{"formula": "MgInAlTe4", "sg": "I-4", "case": "Mg vacancy", "xc": "r2SCAN+rVV10 with HSE06 band edges", "remark": "further charges may be stable", "zero phonon line (electron capture at charge -1) [eV]": 1.09, "relaxation energy (electron capture at charge -1) [eV]": 0.31, "mean phonon energy (electron capture at charge -1) [meV]": 19, "lower bound on the Huang Rhys factor (electron capture at charge -1)": 16.4, "classical barrier to nonradiative capture (electron capture at charge -1) [eV]": 0.49, "emission peak if radiative (electron capture at charge -1) [eV]": 0.78}
{"formula": "ScVO₂(SeO₃)₂", "sg": "No. 14", "case": "Si(V) center", "xc": "r2SCAN with HSE06 band edges", "zero phonon line (electron capture at charge 0) [eV]": 2.03, "relaxation energy (electron capture at charge 0) [eV]": 1.46, "mean phonon energy (electron capture at charge 0) [meV]": 53, "classical barrier to nonradiative capture (electron capture at charge 0) [eV]": 0.05}